First-principles data

AM05 predicts that IrRh in Pmmn has a density of states within about 0.2 eV of the Fermi level of 1.059 states/eV per atom. TASK gives FeCo3Pt2 in P2/m a density of states within about 0.2 eV of the Fermi level of 0.844 states/eV per atom, a spin polarisation near the Fermi level of -74.94 % and a largest spin moment on one atom of 3.107 μB. HSE06 predicts that YTi2N3 in I4/mmm (P = 6 GPa) has a density of states within about 0.2 eV of the Fermi level of 0.276 states/eV per atom. r2SCAN predicts that Sc3Ir2Hg3 in P-62m has a density of states within about 0.2 eV of the Fermi level of 0.581 states/eV per atom, a shear modulus (Hill average) of 43.28 GPa, a Young's modulus (Hill average) of 115.0 GPa, an elastic constant C11 of 173.3 GPa, an elastic constant C12 of 100.4 GPa and an elastic constant C13 of 71.68 GPa.